- ferrobustamite (CaFeSi2O6): HSE06 theoretical least direct gap 3.77 eV
- TaCoSi in Pnma, No. 62: r²SCAN with spin–orbit coupling (remark: The undoped crystal's own electrons and holes change the coefficient by 10 μV/K or more up to 10²¹ per cm³ at 300 K, up to 10²¹ at 600 K and up to 10²¹ at 900 K, and the second set's often at heavier doping and lower temperature too. Those values, of which some even have their sign reversed, hang on the overlap, and on giving electrons and holes the same relaxation time. HSE06 gives these bands no gap) undoped conductivity over relaxation time (c, 300 K) 36 ×10¹⁸ per Ω m s, undoped conductivity over relaxation time (c, 600 K) 41 ×10¹⁸ per Ω m s, undoped conductivity over relaxation time (c, 900 K) 46 ×10¹⁸ per Ω m s
- Zn2Sb3As in P41, temperature: 900, bands: hse06, carriers: electrons, doping: 19: phonons at Γ and the response to a field (r²SCAN) static permittivity, as AMSET was given it 13.5, polar phonon's effective energy 20 meV
- MgCuP in Pnma, No. 62, substitutional O on the P site (O_P), in the growth that favours it most: r²SCAN with HSE06 band edges formation energy with Fermi level in mid gap 3.05 eV
- Ta3Nb4Zn in P4/mmm, No. 123: r2SCAN field gradient Vzz (Zn) -0.28 ×10²¹ V/m², field gradient's asymmetry (Zn) 0.00, quadrupole coupling size (Zn) 0.828 MHz, highest NQR line (Zn) 0.248 MHz
- cubic Na2Te(111) on top of cubic Mg2Ge(111): r²SCAN+rVV10 work of separation 0.38 J/m², shortest distance across 3.00 Å, interface dipole -0.94 eV
- LiHC2O2 in P-1: r2SCAN rms displacement at 298 K (C, a) 0.128 Å, rms displacement at 298 K (C, b) 0.108 Å, rms displacement at 298 K (C, c) 0.094 Å, rms displacement at 298 K (O, a) 0.145 Å, rms displacement at 298 K (O, b) 0.116 Å, rms displacement at 298 K (O, c) 0.111 Å
- cubic Na2S(110) on monoclinic PbTi3O7(100), lattice match 3: r²SCAN+rVV10 with HSE06 band edges valence offset (film less substrate) 0.410 eV, conduction offset (film less substrate) 0.709 eV
- Cu2CdGeSeSTe2 in Cm, No. 8: MACE-MPA-0 (machine-learned potential) lowest optical phonon at the zone centre (negative if imaginary) 46.43 cm⁻¹
- CuInGa4Te8 in P-42m, No. 111: r²SCAN+rVV10 band centre from the valence band top (filled shells, Ga 4s) -7.27 eV, electrons per atom (filled shells, Ga 4p) 1.9, electrons per atom (filled shells, Te 5s) 1.7, band centre from the valence band top (filled shells, Te 5s) -11.35 eV, electrons per atom (filled shells, Te 5p) 4.3, band centre from the valence band top (filled shells, Te 5p) -2.90 eV
- amorphous Hf50Zr34Al16 oxynitride with 23% N: r²SCAN+rVV10 (remark: a learned potential made the glass) harmonic heat capacity (500 K) 0.397 J/(g K), harmonic heat capacity (600 K) 0.412 J/(g K)
- Sc4CoNi4Si in P4/m, No. 83: r2SCAN net moment 0.07 μB/atom